Zr3C2N [C2/c] / r2SCAN meta-GGA (remark: metallic, and in good metals electrons carry most of the heat) / ratio of bulk modulus to shear modulus 1.31 / compressional wave velocity 8.50 km s⁻¹ / shear sound velocity 5.23 km s⁻¹ / Debye-averaged speed of sound 5.77 km s⁻¹ / Debye characteristic temperature 735 K / minimum lattice thermal conductivity 1.9 W m⁻¹ K⁻¹
Rh2TaIn [I4/mmm] / r2SCAN meta-GGA (remark: metallic, and in good metals electrons carry most of the heat) / ratio of bulk modulus to shear modulus 2.83 / compressional wave velocity 5.00 km s⁻¹ / shear sound velocity 2.45 km s⁻¹ / Debye-averaged speed of sound 2.75 km s⁻¹ / Debye characteristic temperature 326 K / minimum lattice thermal conductivity 0.87 W m⁻¹ K⁻¹
MnCoAl5 [P4/mmm] / r2SCAN meta-GGA (remark: metallic, and in good metals electrons carry most of the heat) / ratio of bulk modulus to shear modulus 1.52 / compressional wave velocity 7.14 km s⁻¹ / shear sound velocity 4.23 km s⁻¹ / Debye-averaged speed of sound 4.68 km s⁻¹ / Debye characteristic temperature 569 K / minimum lattice thermal conductivity 1.4 W m⁻¹ K⁻¹
ytterbium dibromide (YbBr2) [Pbcn] / r2SCAN+rVV10 / ratio of bulk modulus to shear modulus 2.68 / compressional wave velocity 2.78 km s⁻¹ / shear sound velocity 1.39 km s⁻¹ / Debye-averaged speed of sound 1.56 km s⁻¹ / Debye characteristic temperature 146 K / minimum lattice thermal conductivity 0.31 W m⁻¹ K⁻¹
BaMg4Ga [Pmma] / r2SCAN meta-GGA (remark: metallic, and in good metals electrons carry most of the heat) / ratio of bulk modulus to shear modulus 1.50 / compressional wave velocity 4.28 km s⁻¹ / shear sound velocity 2.54 km s⁻¹ / Debye-averaged speed of sound 2.81 km s⁻¹ / Debye characteristic temperature 278 K / minimum lattice thermal conductivity 0.57 W m⁻¹ K⁻¹
Zr2AuAl2 [C2/m] / r2SCAN meta-GGA (remark: metallic, and in good metals electrons carry most of the heat) / ratio of bulk modulus to shear modulus 2.02 / compressional wave velocity 5.29 km s⁻¹ / shear sound velocity 2.89 km s⁻¹ / Debye-averaged speed of sound 3.22 km s⁻¹ / Debye characteristic temperature 358 K / minimum lattice thermal conductivity 0.86 W m⁻¹ K⁻¹
YCu4Au8 [I4/mmm] / r2SCAN meta-GGA (remark: metallic, and in good metals electrons carry most of the heat) / ratio of bulk modulus to shear modulus 4.33 / compressional wave velocity 3.47 km s⁻¹ / shear sound velocity 1.46 km s⁻¹ / Debye-averaged speed of sound 1.65 km s⁻¹ / Debye characteristic temperature 192 K / minimum lattice thermal conductivity 0.55 W m⁻¹ K⁻¹
Ca2Ir2GaSn3 [Cm] / r2SCAN meta-GGA (remark: metallic, and in good metals electrons carry most of the heat) / ratio of bulk modulus to shear modulus 1.96 / compressional wave velocity 3.98 km s⁻¹ / shear sound velocity 2.19 km s⁻¹ / Debye-averaged speed of sound 2.45 km s⁻¹ / Debye characteristic temperature 262 K / minimum lattice thermal conductivity 0.60 W m⁻¹ K⁻¹
Sc3Ir3Ge2Si [P-62m] / r2SCAN meta-GGA (remark: metallic, and in good metals electrons carry most of the heat) / ratio of bulk modulus to shear modulus 1.73 / compressional wave velocity 5.60 km s⁻¹ / shear sound velocity 3.20 km s⁻¹ / Debye-averaged speed of sound 3.55 km s⁻¹ / Debye characteristic temperature 419 K / minimum lattice thermal conductivity 1.0 W m⁻¹ K⁻¹
Y4CSe3 [Cmmm] / r2SCAN meta-GGA (remark: metallic, and in good metals electrons carry most of the heat) / ratio of bulk modulus to shear modulus 1.51 / compressional wave velocity 5.43 km s⁻¹ / shear sound velocity 3.22 km s⁻¹ / Debye-averaged speed of sound 3.57 km s⁻¹ / Debye characteristic temperature 378 K / minimum lattice thermal conductivity 0.84 W m⁻¹ K⁻¹
Y4GeSbSe2 [P2/m] / r2SCAN+rVV10 (remark: metallic, and in good metals electrons carry most of the heat) / ratio of bulk modulus to shear modulus 1.54 / compressional wave velocity 4.90 km s⁻¹ / shear sound velocity 2.89 km s⁻¹ / Debye-averaged speed of sound 3.21 km s⁻¹ / Debye characteristic temperature 323 K / minimum lattice thermal conductivity 0.68 W m⁻¹ K⁻¹
Sc4Rh2InGa [R-3m] / r2SCAN meta-GGA (remark: metallic, and in good metals electrons carry most of the heat) / ratio of bulk modulus to shear modulus 3.17 / compressional wave velocity 4.96 km s⁻¹ / shear sound velocity 2.34 km s⁻¹ / Debye-averaged speed of sound 2.63 km s⁻¹ / Debye characteristic temperature 296 K / minimum lattice thermal conductivity 0.77 W m⁻¹ K⁻¹
orthorhombic beryllium silicon nitride [Pna21] / r2SCAN meta-GGA / ratio of bulk modulus to shear modulus 1.25 / compressional wave velocity 12.2 km s⁻¹ / shear sound velocity 7.61 km s⁻¹ / Debye-averaged speed of sound 8.39 km s⁻¹ / Debye characteristic temperature 1232 K / minimum lattice thermal conductivity 3.7 W m⁻¹ K⁻¹
La2PdP2 [P63/mmc] / r2SCAN meta-GGA (remark: metallic, and in good metals electrons carry most of the heat) / ratio of bulk modulus to shear modulus 2.12 / compressional wave velocity 4.96 km s⁻¹ / shear sound velocity 2.67 km s⁻¹ / Debye-averaged speed of sound 2.98 km s⁻¹ / Debye characteristic temperature 308 K / minimum lattice thermal conductivity 0.69 W m⁻¹ K⁻¹
C8H16N2O12Se2V2 [P-1] / r2SCAN+rVV10 / ratio of bulk modulus to shear modulus 2.30 / compressional wave velocity 4.16 km s⁻¹ / shear sound velocity 2.18 km s⁻¹ / Debye-averaged speed of sound 2.44 km s⁻¹ / Debye characteristic temperature 341 K / minimum lattice thermal conductivity 1.0 W m⁻¹ K⁻¹
RuIr6Ga [P4/mmm] / r2SCAN meta-GGA (remark: metallic, and in good metals electrons carry most of the heat) / ratio of bulk modulus to shear modulus 1.87 / compressional wave velocity 5.40 km s⁻¹ / shear sound velocity 3.02 km s⁻¹ / Debye-averaged speed of sound 3.36 km s⁻¹ / Debye characteristic temperature 414 K / minimum lattice thermal conductivity 1.1 W m⁻¹ K⁻¹